Ca8AuZn2 (Cm) was studied in DFT-r2SCAN, where its calculated energy gap including spin-orbit interaction equals 0.00 eV.